Simulation summary

According to r2SCAN meta-GGA, interstitial Ag (Agᵢ) in non-crystalline O₀.₆₆₆₇Sn₀.₃₃₃₃ (site average, EF = Ev, relative to fcc Ag metal) (remark: the same calculation in HSE06 failed its lab check; a learned potential made the glass) has an E_f (q = +2) of -0.97 eV and an E_f (q = +1) of -0.46 eV.